Computed values

* hexagonal K2PbO3 (No. 193): r²SCAN constant-volume heat capacity at 50 K 29.4 J/(mol K), constant-volume heat capacity at 100 K 69.0 J/(mol K), constant-volume heat capacity at 200 K 113.4 J/(mol K), constant-volume heat capacity at 298 K 130.8 J/(mol K), constant-volume heat capacity at 600 K 144.6 J/(mol K), constant-volume heat capacity at 1000 K 147.6 J/(mol K)
* Ag2Nb4O11 (Cc): r²SCAN constant-volume heat capacity at 50 K 75 J/(mol K), constant-volume heat capacity at 100 K 158 J/(mol K), constant-volume heat capacity at 200 K 270 J/(mol K), constant-volume heat capacity at 298 K 332 J/(mol K), constant-volume heat capacity at 600 K 394 J/(mol K), constant-volume heat capacity at 1000 K 413 J/(mol K)
* tetragonal Na2SrV4O12 (No. 125): r²SCAN constant-volume heat capacity at 50 K 70 J/(mol K), constant-volume heat capacity at 100 K 177 J/(mol K), constant-volume heat capacity at 200 K 293 J/(mol K), constant-volume heat capacity at 298 K 353 J/(mol K), constant-volume heat capacity at 600 K 429 J/(mol K), constant-volume heat capacity at 1000 K 456 J/(mol K)
* cubic Zn4B6O12Se (No. 217): r²SCAN constant-volume heat capacity at 50 K 37 J/(mol K), constant-volume heat capacity at 100 K 115 J/(mol K), constant-volume heat capacity at 200 K 237 J/(mol K), constant-volume heat capacity at 298 K 331 J/(mol K), constant-volume heat capacity at 600 K 478 J/(mol K), constant-volume heat capacity at 1000 K 536 J/(mol K)